| crystal | symmetry | case | method | result |
|---|---|---|---|---|
| pyrite FeS2 | Pa-3 | - | DFT (PBEsol) | calculated least direct gap 0.31 eV |
| Sr2YCu2NbO8 | P4/mmm, #123 | - | r2SCAN meta-GGA | largest atomic moment 0.51 μB; magnetisation 0.00 T; lead of parallel spins over the best other order -66 meV per magnetic atom |
| In3GaN4 | P-4m2 | - | PET-OMAD-S (machine-learned potential) | shear modulus (Hill average) 57.48 GPa; Young's modulus (Hill average) 151.7 GPa; elastic constant C11 234.5 GPa; elastic constant C12 64.76 GPa; elastic constant C13 118.8 GPa; elastic constant C33 187.2 GPa |
| TiSiC2 | P-4m2 | +1% biaxial strain in the (110) plane | BLYP | calculated band gap 0.42 eV |